According to r²SCAN+rVV10 with HSE06 band edges, an As atom occupying a Se lattice site in AgInP2Se6 (space group No. 163) has a ZPL (h⁺ capture at q = -1) of 0.87 eV, a lattice reorganization energy λ (h⁺ capture, initial q = -1) of 0.26 eV, a ⟨ħω⟩ (h⁺ capture, initial q = -1) of 26 meV, a S (Huang–Rhys, lower bound) for h⁺ capture at q = -1 of 10.1, a classical activation barrier to radiationless hole capture at a centre of charge -1 of 0.36 eV and an emission peak energy for radiative hole capture in charge state -1 of 0.61 eV.

At the r²SCAN with HSE06 band edges level, a native S interstitial in KHfS2F (space group No. 11) shows a zero-phonon transition energy for electron capture by the q = +2 defect of 2.05 eV and a classical energy barrier to non-radiative electron capture by the defect in charge state +2 of 0.02 eV.

According to r²SCAN+rVV10 with HSE06 band edges, a P atom occupying a Si lattice site in dehydroxylated pyrophyllite (Al2Si4O11) (2i position, fractional coordinates 0.23, 0.51, 0.7) has a ZPL (h⁺ capture at q = -1) of 4.24 eV, a lattice reorganization energy λ (h⁺ capture, initial q = -1) of 1.93 eV, a ⟨ħω⟩ (h⁺ capture, initial q = -1) of 70 meV, a S (Huang–Rhys, lower bound) for h⁺ capture at q = -1 of 27.6, a classical activation barrier to radiationless hole capture at a centre of charge -1 of 0.69 eV and an emission peak energy for radiative hole capture in charge state -1 of 2.30 eV.

At the r²SCAN with HSE06 band edges level, a Rb vacancy in β-RbNdMo2O8 (remark: further charges may be stable) shows a zero-phonon transition energy for electron capture by the q = 0 defect of 3.85 eV, a structural relaxation energy after a defect of charge 0 captures an electron of 1.43 eV, a mean phonon energy of the q → q − 1 electron-capture transition with q = 0 of 56 meV, a lower bound to the Huang-Rhys S factor for electron capture at a centre in charge state 0 of 25.4, a classical energy barrier to non-radiative electron capture by the defect in charge state 0 of 1.03 eV and a luminescence peak if a centre of charge 0 captures an electron radiatively of 2.42 eV.

At the DFT-HSE06 level, a Ni atom occupying a W lattice site in 2H-tungsten disulfide (space group No. 194) shows a zero-phonon transition energy for electron capture by the q = 0 defect of 0.92 eV, a structural relaxation energy after a defect of charge 0 captures an electron of 0.08 eV, a luminescence peak if a centre of charge 0 captures an electron radiatively of 0.85 eV and an emission FWHM at 300 K for electron capture in charge state 0 of 0.15 eV.

According to r²SCAN+rVV10 with HSE06 band edges, an O atom occupying a Bi lattice site in Sr3BiN (space group No. 221) has a ZPL (h⁺ capture at q = 0) of 0.49 eV, a lattice reorganization energy λ (h⁺ capture, initial q = 0) of 0.39 eV, a ⟨ħω⟩ (h⁺ capture, initial q = 0) of 27 meV, a S (Huang–Rhys, lower bound) for h⁺ capture at q = 0 of 14.1 and a classical activation barrier to radiationless hole capture at a centre of charge 0 of 0.01 eV.

At the r²SCAN with HSE06 band edges level, F on O's site in delafossite YCuO2 (space group R-3m) (remark: further charges may be stable) shows a ZPL (h⁺ capture at q = 0) of 2.49 eV, a lattice reorganization energy λ (h⁺ capture, initial q = 0) of 0.87 eV, a ⟨ħω⟩ (h⁺ capture, initial q = 0) of 40 meV, a classical activation barrier to radiationless hole capture at a centre of charge 0 of 0.77 eV, an emission peak energy for radiative hole capture in charge state 0 of 1.63 eV and a photoluminescence linewidth at 300 K for recombination of a valence-band hole with the defect in charge state 0 of 0.54 eV.

At the r²SCAN with HSE06 band edges level, a native S interstitial in Cu2SiS3 (space group No. 36) (remark: further charges may be stable) shows a ZPL (h⁺ capture at q = -2) of 1.41 eV, a lattice reorganization energy λ (h⁺ capture, initial q = -2) of 0.18 eV, a ⟨ħω⟩ (h⁺ capture, initial q = -2) of 33 meV, a S (Huang–Rhys, lower bound) for h⁺ capture at q = -2 of 5.5, a classical activation barrier to radiationless hole capture at a centre of charge -2 of 2.04 eV and an emission peak energy for radiative hole capture in charge state -2 of 1.22 eV.

According to r²SCAN with HSE06 band edges, Y on Sr's site in SrCrO4 (space group I41/a) (remark: further charges may be stable) has a ZPL (h⁺ capture at q = 0) of 2.84 eV, a lattice reorganization energy λ (h⁺ capture, initial q = 0) of 0.83 eV, a ⟨ħω⟩ (h⁺ capture, initial q = 0) of 80 meV, a S (Huang–Rhys, lower bound) for h⁺ capture at q = 0 of 10.3, a classical activation barrier to radiationless hole capture at a centre of charge 0 of 1.22 eV and an emission peak energy for radiative hole capture in charge state 0 of 2.01 eV.

According to r²SCAN with HSE06 band edges, interstitial O in BaBe2Si2O7 (space group Pmn21) has a zero-phonon transition energy for electron capture by the q = -1 defect of 4.13 eV, a structural relaxation energy after a defect of charge -1 captures an electron of 2.55 eV, a mean phonon energy of the q → q − 1 electron-capture transition with q = -1 of 73 meV, a lower bound to the Huang-Rhys S factor for electron capture at a centre in charge state -1 of 34.8, a classical energy barrier to non-radiative electron capture by the defect in charge state -1 of 0.24 eV and a luminescence peak if a centre of charge -1 captures an electron radiatively of 1.57 eV.

According to DD-RSH-CAM, an interstitial Na atom in low quartz (silica) (remark: further charges may be stable) has a ZPL (h⁺ capture at q = 0) of 9.74 eV, a lattice reorganization energy λ (h⁺ capture, initial q = 0) of 3.58 eV, a ⟨ħω⟩ (h⁺ capture, initial q = 0) of 66 meV, a S (Huang–Rhys, lower bound) for h⁺ capture at q = 0 of 54.6, a classical activation barrier to radiationless hole capture at a centre of charge 0 of 2.65 eV and an emission peak energy for radiative hole capture in charge state 0 of 6.16 eV.

According to r²SCAN with HSE06 band edges, a Mn atom occupying a Mg lattice site in tetragonal strontium magnesium molybdate has a zero-phonon transition energy for electron capture by the q = +3 defect of 2.69 eV, a structural relaxation energy after a defect of charge +3 captures an electron of 0.52 eV, a mean phonon energy of the q → q − 1 electron-capture transition with q = +3 of 70 meV, a lower bound to the Huang-Rhys S factor for electron capture at a centre in charge state +3 of 7.3, a classical energy barrier to non-radiative electron capture by the defect in charge state +3 of 2.29 eV and a luminescence peak if a centre of charge +3 captures an electron radiatively of 2.17 eV.

According to r²SCAN with HSE06 band edges, N on O's site in orthorhombic-I ZrO2 (space group Pbca) (site 8c at 0.0 0.02 0.74) (remark: further charges may be stable) has a zero-phonon transition energy for electron capture by the q = 0 defect of 3.68 eV, a structural relaxation energy after a defect of charge 0 captures an electron of 1.19 eV, a mean phonon energy of the q → q − 1 electron-capture transition with q = 0 of 57 meV, a lower bound to the Huang-Rhys S factor for electron capture at a centre in charge state 0 of 20.9 and a luminescence peak if a centre of charge 0 captures an electron radiatively of 2.49 eV.

At the r²SCAN+rVV10 with HSE06 band edges level, a Eu atom occupying an Al lattice site in cubic aluminum antimonide shows a zero-phonon transition energy for electron capture by the q = 0 defect of 1.08 eV, a structural relaxation energy after a defect of charge 0 captures an electron of 0.08 eV, a luminescence peak if a centre of charge 0 captures an electron radiatively of 1.00 eV and an emission FWHM at 300 K for electron capture in charge state 0 of 0.15 eV.

At the DFT-HSE06 level, a N atom occupying an O lattice site in Y3ScO6 (space group No. 148) (18f site at (0.03, 0.21, 0.4)) shows a zero-phonon transition energy for electron capture by the q = 0 defect of 3.82 eV, a structural relaxation energy after a defect of charge 0 captures an electron of 1.09 eV, a mean phonon energy of the q → q − 1 electron-capture transition with q = 0 of 54 meV, a lower bound to the Huang-Rhys S factor for electron capture at a centre in charge state 0 of 20.1, a classical energy barrier to non-radiative electron capture by the defect in charge state 0 of 1.71 eV and a luminescence peak if a centre of charge 0 captures an electron radiatively of 2.73 eV.

At the r²SCAN with HSE06 band edges level, a Ge vacancy in K2NiF4-type calcium orthogermanate (space group No. 139) shows a zero-phonon transition energy for electron capture by the q = -3 defect of 2.62 eV, a structural relaxation energy after a defect of charge -3 captures an electron of 1.04 eV, a mean phonon energy of the q → q − 1 electron-capture transition with q = -3 of 45 meV, a lower bound to the Huang-Rhys S factor for electron capture at a centre in charge state -3 of 23.0, a classical energy barrier to non-radiative electron capture by the defect in charge state -3 of 0.60 eV and a luminescence peak if a centre of charge -3 captures an electron radiatively of 1.58 eV.

At the r²SCAN+rVV10 with HSE06 band edges level, a Mn atom occupying an In lattice site in AgCd2InS4 (space group No. 121) shows a zero-phonon transition energy for electron capture by the q = 0 defect of 0.93 eV, a structural relaxation energy after a defect of charge 0 captures an electron of 0.24 eV, a mean phonon energy of the q → q − 1 electron-capture transition with q = 0 of 36 meV and a luminescence peak if a centre of charge 0 captures an electron radiatively of 0.69 eV.

According to r²SCAN with HSE06 band edges, B on the N site in Sr2BN2F (space group No. 62) (Wyckoff 4c, x = 0.32, y = 0.25, z = 0.73) has a zero-phonon transition energy for electron capture by the q = +1 defect of 3.10 eV, a structural relaxation energy after a defect of charge +1 captures an electron of 2.96 eV, a mean phonon energy of the q → q − 1 electron-capture transition with q = +1 of 22 meV, a lower bound to the Huang-Rhys S factor for electron capture at a centre in charge state +1 of 133.1 and a classical energy barrier to non-radiative electron capture by the defect in charge state +1 of 0.00 eV.

At the r²SCAN with HSE06 band edges level, a Pr atom occupying a Sr lattice site in Sr3Al2P4 (space group No. 15) (4e Wyckoff site, (x, y, z) = (0, 0.1, 0.25)) (remark: further charges may be stable) shows a ZPL (h⁺ capture at q = 0) of 1.66 eV, a lattice reorganization energy λ (h⁺ capture, initial q = 0) of 0.17 eV, an emission peak energy for radiative hole capture in charge state 0 of 1.50 eV and a photoluminescence linewidth at 300 K for recombination of a valence-band hole with the defect in charge state 0 of 0.22 eV.

At the r²SCAN+rVV10 with HSE06 band edges level, Se on the W site in 3R-tungsten diselenide (space group No. 160) shows a zero-phonon transition energy for electron capture by the q = 0 defect of 0.79 eV, a structural relaxation energy after a defect of charge 0 captures an electron of 0.04 eV, a luminescence peak if a centre of charge 0 captures an electron radiatively of 0.76 eV and an emission FWHM at 300 K for electron capture in charge state 0 of 0.10 eV.

At the r²SCAN with HSE06 band edges level, Nb on W's site in beta-La2WO6 (space group P212121) (site 4a at 0.05 0.73 0.82) shows a zero-phonon transition energy for electron capture by the q = 0 defect of 3.73 eV, a structural relaxation energy after a defect of charge 0 captures an electron of 1.24 eV, a mean phonon energy of the q → q − 1 electron-capture transition with q = 0 of 49 meV, a lower bound to the Huang-Rhys S factor for electron capture at a centre in charge state 0 of 25.1 and a luminescence peak if a centre of charge 0 captures an electron radiatively of 2.48 eV.

At the r²SCAN with HSE06 band edges level, Sn on Bi's site in BiPO4 (space group P21/m) (remark: further charges may be stable) shows a zero-phonon transition energy for electron capture by the q = 0 defect of 2.95 eV, a structural relaxation energy after a defect of charge 0 captures an electron of 1.27 eV, a mean phonon energy of the q → q − 1 electron-capture transition with q = 0 of 66 meV, a lower bound to the Huang-Rhys S factor for electron capture at a centre in charge state 0 of 19.1, a classical energy barrier to non-radiative electron capture by the defect in charge state 0 of 0.56 eV and a luminescence peak if a centre of charge 0 captures an electron radiatively of 1.68 eV.

According to r²SCAN+rVV10 with HSE06 band edges, Se vacancy in Mg2CdSeS2 (space group Cmc21) has a ZPL (h⁺ capture at q = +1) of 1.96 eV, a lattice reorganization energy λ (h⁺ capture, initial q = +1) of 1.29 eV, a ⟨ħω⟩ (h⁺ capture, initial q = +1) of 18 meV, a S (Huang–Rhys, lower bound) for h⁺ capture at q = +1 of 70.8, a classical activation barrier to radiationless hole capture at a centre of charge +1 of 0.09 eV and an emission peak energy for radiative hole capture in charge state +1 of 0.67 eV.

According to r²SCAN with HSE06 band edges, a Cl atom occupying an O lattice site in scheelite scandium vanadate (remark: further charges may be stable) has a ZPL (h⁺ capture at q = 0) of 2.73 eV, a lattice reorganization energy λ (h⁺ capture, initial q = 0) of 0.73 eV, a ⟨ħω⟩ (h⁺ capture, initial q = 0) of 82 meV, a S (Huang–Rhys, lower bound) for h⁺ capture at q = 0 of 8.9, a classical activation barrier to radiationless hole capture at a centre of charge 0 of 1.37 eV and an emission peak energy for radiative hole capture in charge state 0 of 2.00 eV.